Simulation summary

V12P7 (P-6, No. 174) | PBEsol, quasi-harmonic to first order, at constant pressure, with the electrons' part, if any | isobaric heat capacity C_p at 300 K (PBEsol): 412 J/(mol K)
Pb2Sm2O7 (Fd-3m), element: Sm | r2SCAN, harmonic | r2SCAN ratio of the top to the bottom of the first phonon gap (1 if gapless): 1.05 | zero-point energy (r2SCAN): 54.7 meV per atom | phonon entropy at 298 K calculated with r2SCAN: 262 J/(mol K) | centroid of the Sm-projected phonon DOS calculated with r2SCAN: 122 cm^-1 | r²SCAN average force constant of samarium: 164 N/m | one-dimensional root-mean-square displacement of samarium at 0 K from r2SCAN: 0.0328 Å
Ni3MgLi4O8 (R-3m, No. 166), double counting: following, kelvin: 600 | PBEsol+DMFT at 600 K | smaller of the magnetic-ion shares of the valence and conduction band edge states in DMFT, taken as 0 when no gap exists or a wide band sets it: 0.0 % | electronic heat capacity coefficient by DMFT: 51 mJ/(mol K²)
SnSi7 (P3m1, No. 156) | DFT (PBEsol) (remark: doubtful: differences from other cells or methods may come from unequal k-meshes, smearings or other settings) | average linear CTE at 300 K: -0.377 ppm/°C | mean Gruneisen parameter ⟨γ⟩ (300 K): -0.058 | entropy at 298.15 K: 197.52 J/(mol K)
Ru7Sc4Ge6 (Im-3m, No. 229) | PBEsol, quasi-harmonic to first order, at constant pressure, with the electrons' part, if any | isobaric heat capacity C_p at 300 K (PBEsol): 413 J/(mol K)
CaNiN (calcium nickel nitride) (P4/mmm, No. 123) | PBEsol, harmonic, at constant volume | vibrational heat capacity at 298 K from PBEsol harmonic phonon calculations: 60.3 J/(mol K)
InScYN3 (P3m1, No. 156) | DFT (PBEsol) | lowest zone-center optical phonon frequency (negative if imaginary): 104.1 cm^-1 | average linear CTE at 300 K: 9.275 ppm/°C | linear thermal expansion coefficient perpendicular to the c axis at 300 K: 8.955 ppm/°C | linear thermal expansion coefficient parallel to the c axis at 300 K: 9.915 ppm/°C | mean Gruneisen parameter ⟨γ⟩ (300 K): 1.923 | C_p at 300 K: 124.08 J/(mol K)
Ga3Li (Pm-3m, No. 221) | DFT (PBEsol) | lowest zone-center optical phonon frequency (negative if imaginary): 97.19 cm^-1 | average linear CTE at 300 K: 29.09 ppm/°C | mean Gruneisen parameter ⟨γ⟩ (300 K): 1.920 | C_p at 300 K: 99.88 J/(mol K) | entropy at 298.15 K: 150.04 J/(mol K)